| Compound | Space group | Theory | Bulk modulus [GPa] | lab value |
|---|---|---|---|---|
| VNb$_{7}$ | I4/mmm, no. 139 | r2SCAN | 161 | - |
| Ga$_{3}$AuCa | I4mm, no. 107 | r2SCAN | 74 | - |
| L21 SnZrNi$_{2}$ | - | r2SCAN | 162 | - |
| Ca2PbS3 | P-3m1 | r2SCAN+rVV10 | 62 | - |
| Pr$_{2}$CaS$_{3}$ | P$\bar{3}$m1, no. 164 | PET-OMat-S (machine-learned potential) | 69 | - |
| Ga$_{4}$Ta$_{2}$Sc | I4/mmm, no. 139 | r2SCAN | 138 | - |
| Cs$_{4}$UO$_{11}$C$_{3}$ | C2/c, no. 15 | r2SCAN | 25 | - |
| BaAu6Al | R-3m | r2SCAN | 87 | - |
| AlPd$_{3}$La$_{2}$Si$_{4}$ | P$\bar{4}$m2, no. 115 | r2SCAN | 121 | - |
| La4Ga3Si | Pmm2 | r2SCAN | 53 | - |
| Ti$_{2}$ScN$_{3}$ | Immm, no. 71 | r2SCAN | 266 | - |
| CuCsPTeSe$_{2}$ | P2$_{1}$/c, no. 14 | r2SCAN | 15 | - |
| In$_{3}$YSe$_{6}$ | P2$_{1}$/m, no. 11 | r2SCAN+rVV10 | 62 | - |
| Ga$_{8}$Co$_{3}$Y$_{3}$ | Immm, no. 71 | r2SCAN | 98 | - |
| ilmenite-type NbLiO$_{3}$ | R$\bar{3}$, no. 148 | r2SCAN | 91 | NbLiO3 (R3c): bulk modulus 115.4 GPa (single crystal, 298 K, constant E, Reuss value from measured single-crystal elastic constants) |
| Ge | - | vdW-DF2 | 42 | bulk modulus 75.8 GPa |